Calculated properties

* TeO₂ (tellurium dioxide) (Fdd2), substitutional Sn impurity at the Te site: r2SCAN with HSE06 band edges (remark: further charges may be stable) ZPL for capture of a valence-band hole (initial charge state -1) 2.32 eV, dFC (hole capture, initial charge state -1) 1.29 eV, avg. phonon energy (h⁺ capture at q = -1) 44 meV, lower limit of the Huang-Rhys parameter for hole capture at q = -1 29.5, classical energy barrier for hole capture by multiphonon emission at charge -1 0.21 eV, emission peak energy for radiative hole capture in charge state -1 1.03 eV
* MoWTi₆C₄ (R3m): SOGGA calculated Eg 0.00 eV
* Ca₂MgC₃O₉(001) (P2₁2₁2₁): r2SCAN γ_surf 0.37 J m⁻²
* Rh₂YP (Cmcm): r2SCAN PDOS(EF) of yttrium 4d orbitals per eV per atom of Y 0.41, PDOS(EF) of rhodium 4d orbitals per eV per atom of Rh 0.36, PDOS(EF) of phosphorus 3p orbitals per eV per atom of P 0.23